Calculated properties

Ruddlesden-Popper Ba2O4Zr [I4/mmm], at 3 GPa
functional: SOGGA
lowest zone-center optical phonon frequency (negative if imaginary): 86.39 cm-1
average ε∞: 4.635
directionally averaged long-wavelength refractive index: 2.153
birefringence (ne − no): 0.043

AlCuNiZr [F-43m]
functional: AM05+SOC
theoretical energy gap: 0.00 eV